Task: estimate the r2SCAN result for CdIn2Pb3 (space group Cmmm).
Answer: unit cell volume 340.2 Å³ and number of formula units Z 2

Q: What does r2SCAN give for Nb5Pd (space group Cmmm, orthorhombic)?
A: The unit cell volume (12 atoms) is 208.9 Å³.

Q: What does HSEsol give for Mg2SnSe4 (space group I-4, tetragonal)?
A: The unit cell volume (14 atoms) is 381.1 Å³.

Task: estimate the LDA result for Cd2Zn2S3Te (space group R3m, rhombohedral).
Answer: unit cell volume (hexagonal axes) 561.2 Å³ and number of formula units Z 3

Task: estimate the HSE06 result for PbTe2 (space group I4/mcm).
Answer: unit cell volume 399.9 Å³, number of formula units Z 4 and volume per atom 33.33 Å³

Task: estimate the r2SCAN+rVV10 result for RbAgAuCl6 (space group P1, triclinic).
Answer: unit cell volume (9 atoms) 251.6 Å³ and volume per atom 27.96 Å³

Q: What does PBEsol give for MoIrCuAl5 (space group P3m1, trigonal)?
A: The unit cell volume is 120.9 Å³, the number of atoms in the cell is 8 and the volume per atom is 15.12 Å³.

Task: estimate the PBEsol result for Cr2Ni2AgAu3 (space group Fmmm, orthorhombic).
Answer: unit cell volume (Z = 4) 464.5 Å³ and volume per atom 14.52 Å³

Task: estimate the SevenNet-0 (machine-learned potential) result for Bi2OS2 (space group P2_1/c, monoclinic).
Answer: unit cell volume (20 atoms) 446.3 Å³

Q: What does MACE-MPA-0 (machine-learned potential) give for Fe5Pt2Ni4Ag (space group Pmm2, orthorhombic)?
A: The unit cell volume is 154.3 Å³, the number of atoms in the cell is 12 and the volume per atom is 12.86 Å³.

Task: estimate the MACE-MPA-0+D3(BJ) (machine-learned potential) result for magnesium gallate (space group Cmcm, orthorhombic).
Answer: unit cell volume (28 atoms) 265.8 Å³

Q: What does r2SCAN+D3(BJ) give for C6H14O5 (space group C2) (remark: doubtful)?
A: The unit cell volume is 376.1 Å³ and the number of atoms in the cell is 50.

Q: What does SevenNet-l3i5 (machine-learned potential) give for LaBiAl2O6 (space group P4_2/mcm, tetragonal)?
A: The unit cell volume (Z = 2) is 221.2 Å³ and the volume per atom is 11.06 Å³.

Task: estimate the r2SCAN+rVV10 result for Fr4TlSbCl12 (space group P4/mmm).
Answer: unit cell volume (Z = 1) 570.4 Å³

Q: What does rVV10 give for C14H4Cl6N4 (space group P-1, triclinic)?
A: The unit cell volume is 376.7 Å³ and the number of formula units Z is 1.

Q: What does MACE-MPA-0 (machine-learned potential) give for WTi3 (space group P4/mmm, tetragonal)?
A: The unit cell volume (4 atoms) is 66.78 Å³.

Q: What does PBEsol give for rock-salt ZrC (space group Fm-3m)?
A: The unit cell volume (Z = 4) is 102.0 Å³.

Q: What does r2SCAN give for Sr3LaAl2Ta2O12 (space group Pn-3m, cubic)?
A: The unit cell volume is 475.2 Å³ and the number of formula units Z is 2.

Q: What does MACE-MPA-0 (machine-learned potential) give for GeBi2S2Te2 (space group R-3m, rhombohedral)?
A: The unit cell volume (hexagonal axes, Z = 3) is 588.5 Å³.

Q: What does PBEsol give for Ni6Sn2GeSi (space group Pmm2, orthorhombic)?
A: The unit cell volume is 134.6 Å³ and the number of formula units Z is 1.

Q: What does LAK give for Hf3Si2 (space group P4/mbm, tetragonal)?
A: The unit cell volume (10 atoms) is 183.9 Å³.

Task: estimate the PET-OMat-S (machine-learned potential) result for Ge7C (space group P-43m, cubic).
Answer: unit cell volume 164.0 Å³ and number of formula units Z 1

Q: What does CHGNet 0.3.0 (machine-learned potential) give for CdHgCo4O8 (space group F-43m)?
A: The unit cell volume is 616.7 Å³ and the number of formula units Z is 4.

Task: estimate the r2SCAN result for SrPtSn3 (space group I4mm, tetragonal).
Answer: unit cell volume (Z = 2) 262.8 Å³ and volume per atom 26.28 Å³